Ni2In-type InCu2, XPS In 3d signal, reference: indium, in space group 139; r2SCAN; core-level binding energy referenced to the Fermi level 444.09 eV; binding energy shift ΔE_B 0.19 eV; initial-state component of the XPS chemical shift 0.13 eV; relaxation contribution to the binding energy shift 0.06 eV
fct PtCo, XPS Pt 4f signal, reference: platinum, in space group 225; r2SCAN; core-level binding energy referenced to the Fermi level 71.68 eV; binding energy shift ΔE_B 0.61 eV; initial-state component of the XPS chemical shift 0.15 eV; relaxation contribution to the binding energy shift 0.46 eV
Ga2Au (No. 225), XPS Au 4f signal, reference: gold, in space group 225; r2SCAN; core-level binding energy referenced to the Fermi level 85.46 eV; binding energy shift ΔE_B 1.46 eV; initial-state component of the XPS chemical shift 1.46 eV; relaxation contribution to the binding energy shift 0.00 eV
Ru3Mo (No. 194), XPS Ru 3d signal, reference: ruthenium, in space group 194; r2SCAN; core-level binding energy referenced to the Fermi level 279.58 eV; binding energy shift ΔE_B -0.42 eV; initial-state component of the XPS chemical shift -0.47 eV; relaxation contribution to the binding energy shift 0.05 eV
sigma-AlTa2, XPS Ta 4f signal, reference: tantalum, in space group 229; r2SCAN; core-level binding energy referenced to the Fermi level 22.09 eV; binding energy shift ΔE_B 0.49 eV; initial-state component of the XPS chemical shift 0.42 eV; relaxation contribution to the binding energy shift 0.07 eV
YAu2 (I4/mmm), Au 4f core level, reference: gold, in space group 225; r2SCAN; core-level binding energy referenced to the Fermi level 84.68 eV; binding energy shift ΔE_B 0.68 eV; initial-state component of the XPS chemical shift 0.57 eV; relaxation contribution to the binding energy shift 0.11 eV
ZrAu2 (I4/mmm), Au 4f core level, reference: gold, in space group 225; r2SCAN; core-level binding energy referenced to the Fermi level 85.14 eV; binding energy shift ΔE_B 1.14 eV; initial-state component of the XPS chemical shift 1.18 eV; relaxation contribution to the binding energy shift -0.04 eV
PdNi3Si4 (No. 11), XPS Ni 2p signal, reference: NiAl, in space group 221; r2SCAN; core-level binding energy referenced to the Fermi level 853.51 eV; binding energy shift ΔE_B 0.71 eV; initial-state component of the XPS chemical shift 0.70 eV; relaxation contribution to the binding energy shift 0.01 eV
Ga6PdLa (No. 123), XPS Ga 2p signal, reference: gallium, in space group 64; r2SCAN; core-level binding energy referenced to the Fermi level 1116.42 eV; binding energy shift ΔE_B 0.02 eV; initial-state component of the XPS chemical shift 0.02 eV; relaxation contribution to the binding energy shift 0.00 eV
zirconium carbosulfide MAX phase, XPS Zr 3d5/2 signal; HSE06; core-level binding energy referenced to the Fermi level 178.66 eV
hafnium tin carbide MAX phase, XPS Sn 3d signal, reference: white tin, in space group 141; r2SCAN; core-level binding energy referenced to the Fermi level 485.08 eV; binding energy shift ΔE_B 0.18 eV; initial-state component of the XPS chemical shift 0.06 eV; relaxation contribution to the binding energy shift 0.12 eV
rhombohedral graphite (C) (R-3m), C 1s core level, reference: graphite, in space group 194; r2SCAN; core-level binding energy referenced to the Fermi level 284.09 eV; binding energy shift ΔE_B -0.31 eV; initial-state component of the XPS chemical shift 0.01 eV; relaxation contribution to the binding energy shift -0.31 eV
Fe2Si (P-3m1), Fe 2p core level, reference: LaFePO, in space group 129; r2SCAN; core-level binding energy referenced to the Fermi level 707.29 eV; binding energy shift ΔE_B 0.49 eV; initial-state component of the XPS chemical shift 0.22 eV; relaxation contribution to the binding energy shift 0.27 eV
CrB-type vanadium monoboride, XPS B 1s signal; HSE06; core-level binding energy referenced to the Fermi level 187.35 eV
L12 Pd3La (No. 221), XPS Pd 3d5/2 signal; HSE06; core-level binding energy referenced to the Fermi level 333.67 eV
Al3Cu2 (No. 164), XPS Cu 2p signal, reference: copper, in space group 225; r2SCAN; core-level binding energy referenced to the Fermi level 934.55 eV; binding energy shift ΔE_B 1.85 eV; initial-state component of the XPS chemical shift 2.00 eV; relaxation contribution to the binding energy shift -0.15 eV